Sn2PaRb3S6 in C2/m
functional: r2SCAN+rVV10
11 component of the elastic stiffness tensor in Voigt notation: 78.5 GPa
12 component of the elastic stiffness tensor in Voigt notation: 31.5 GPa
13 component of the elastic stiffness tensor in Voigt notation: 25.5 GPa
22 component of the elastic stiffness tensor in Voigt notation: 76.4 GPa
23 component of the elastic stiffness tensor in Voigt notation: 25.3 GPa
33 component of the elastic stiffness tensor in Voigt notation: 61.6 GPa

In4(P2S6)3 in P21/c
functional: r2SCAN + spin-orbit coupling
valence-band spin splitting: 0.00 meV
coefficient α of the SOC-induced valence-band spin splitting: 0.00 eV Å
conduction-band spin splitting Δc: 0.00 meV
spin-splitting coefficient α for conduction electrons: 0.00 eV Å